* monoclinic ordered Mg0.25Zn0.75S (Pm): r2SCAN meta-GGA (remark: signs depend on the cell's orientation) piezoelectric coefficient d31 0.1 pC/N, piezoelectric coefficient d32 1.1 pC/N, piezoelectric coefficient d33 -1.2 pC/N, piezoelectric coefficient d35 5.7 pC/N
* P63/mmc SrAgP(0001) on R-3m Bi4Te3(10-14): r2SCAN+rVV10 interface separation energy 1.32 J/m2, shortest interatomic distance across the interface 2.65 angstrom, potential step due to the interface dipole 0.16 eV
* orthorhombic O12W3Y2 (Pbcn), holes: r2SCAN + SOC (remark: The holes are so heavy that they may hop rather than move in bands, which the calculation assumes) Seebeck coefficient at room temperature and a carrier concentration of 1e+18 cm⁻³ 737 uV/K, Seebeck coefficient at room temperature and a carrier concentration of 1e+19 cm⁻³ 538 uV/K, Seebeck coefficient at room temperature and a carrier concentration of 1e+20 cm⁻³ 341 uV/K, Seebeck coefficient at room temperature and a carrier concentration of 1e+21 cm⁻³ 149 uV/K
* rhombohedral IrLa6O12 (R-3), temp. 300 K: r2SCAN meta-GGA κL ∥ a (within one 100 nm grain) 2.6 W/m-K, lattice thermal conductivity along the b axis within a single 100 nm grain 2.6 W/m-K, lattice thermal conductivity κL of an individual 100 nm crystallite along the c axis 3.0 W/m-K